Task: estimate the HSE06 result for Hg4SSeTe2 (#38).
Answer: volume of the unit cell 504.0 Å³ and number of formula units Z 2

Task: estimate the r2SCAN+rVV10 result for Pd(SO4)2·2H2O (#14).
Answer: volume of the unit cell 333.9 Å³, number of formula units Z 2 and volume per atom 9.820 Å³

Task: estimate the RPBE result for BaO6SrTi2 (#38).
Answer: volume of the unit cell (20 atoms) 265.2 Å³

Q: What does HSE06 give for Ba3CaO20Pd4Tb8 (#79)?
A: The volume of the unit cell (72 atoms) is 994.3 Å³.

Task: estimate the r2SCAN+rVV10 result for ordered WTe0.5Se1.5 (#156).
Answer: volume of the unit cell (6 atoms) 130.9 Å³

Q: What does r2SCAN give for As4CdMgSi2 (#42)?
A: The volume of the unit cell is 755.4 Å³ and the number of formula units Z is 4.

Task: estimate the HISS result for AlGaCO (Pmm2).
Answer: volume of the unit cell (Z = 1) 45.71 Å³

Task: estimate the r2SCAN+D3(BJ)-ATM result for AuH2Li (#166).
Answer: volume of the unit cell (hexagonal axes, Z = 3) 124.7 Å³ and volume per atom 10.40 Å³

Task: estimate the PBEsol result for AlCoCu2 (#71).
Answer: volume of the unit cell (Z = 2) 92.25 Å³

Task: estimate the PET-OMAD-S (machine-learned potential) result for Pb4SSnTe4 (#160).
Answer: volume of the unit cell (hexagonal axes) 939.2 Å³, number of atoms in the cell 30 and volume per atom 31.31 Å³

Task: estimate the MACE-MPA-0 (machine-learned potential) result for O2Si (#33).
Answer: volume of the unit cell (12 atoms) 188.1 Å³

Task: estimate the PBEsol result for Al3CdRu2 (#65).
Answer: volume of the unit cell (Z = 2) 172.5 Å³ and volume per atom 14.38 Å³

Task: estimate the r2SCAN+rVV10 result for AgCsO (#63).
Answer: volume of the unit cell (12 atoms) 347.0 Å³

Q: What does PBEsol give for GeSiSn (#164)?
A: The volume of the unit cell is 152.7 Å³, the number of atoms in the cell is 6 and the volume per atom is 25.44 Å³.

Q: What does r2SCAN+rVV10 give for AgNiSn2 (#164)?
A: The volume of the unit cell (4 atoms) is 78.00 Å³ and the volume per atom is 19.50 Å³.

Task: estimate the HSE06 result for SnV2 (#139).
Answer: volume of the unit cell 92.53 Å³ and number of formula units Z 2

Task: estimate the RPBE result for beta-AlNi.
Answer: volume of the unit cell 24.79 Å³, number of formula units Z 1 and volume per atom 12.39 Å³

Task: estimate the PBEsol result for ilmenite-type LiNbO3 (#148).
Answer: volume of the unit cell (hexagonal axes, Z = 6) 332.4 Å³

Q: What does LDA give for CuFeNi6 (#123)?
A: The volume of the unit cell is 81.61 Å³ and the number of atoms in the cell is 8.

Q: What does r2SCAN+rVV10 give for As2S3Y4 (#164)?
A: The volume of the unit cell is 226.2 Å³, the number of atoms in the cell is 9 and the volume per atom is 25.13 Å³.

Task: estimate the SevenNet-0 (machine-learned potential) result for GaO3Sc (#148).
Answer: volume of the unit cell (hexagonal axes, 30 atoms) 329.6 Å³ and volume per atom 10.99 Å³

Q: What does r2SCAN give for Mg3Pt3Zn2 (#193)?
A: The volume of the unit cell is 262.1 Å³ and the number of atoms in the cell is 16.

Task: estimate the rMS-RPBEl result for antiperovskite Co3InN (remark: doubtful).
Answer: volume of the unit cell 56.16 Å³ and number of formula units Z 1

Q: What does r2SCAN give for AsNi14V (#123)?
A: The volume of the unit cell is 172.6 Å³ and the number of formula units Z is 1.

Q: What does PBEsol give for SrCa3Ge4 (Cm)?
A: The volume of the unit cell is 400.3 Å³ and the number of atoms in the cell is 16.

Task: estimate the BLYP result for Ca2CdSr (#99).
Answer: volume of the unit cell (4 atoms) 151.9 Å³

Q: What does PET-OMat-S+D3(BJ) (machine-learned potential) give for Br8TaY (#3)?
A: The volume of the unit cell (Z = 1) is 326.1 Å³ and the volume per atom is 32.61 Å³.

Q: What does PBEsol give for rutile SnO2 (P42/mnm)?
A: The volume of the unit cell (6 atoms) is 73.29 Å³.

Q: What does PBEsol give for HfO8TiZr2 (#6)?
A: The volume of the unit cell is 236.9 Å³, the number of formula units Z is 1 and the volume per atom is 19.74 Å³.

Q: What does HSE06 give for Na2SrCdSb2 (P-4m2)?
A: The volume of the unit cell is 196.4 Å³ and the number of atoms in the cell is 6.

Q: What does r2SCAN give for Na2O11Sb4 (#167)?
A: The volume of the unit cell (hexagonal axes, Z = 6) is 1200 Å³.

Q: What does MACE-MPA-0 (machine-learned potential) give for orthorhombic CaO3Zr?
A: The volume of the unit cell (20 atoms) is 267.2 Å³ and the volume per atom is 13.36 Å³.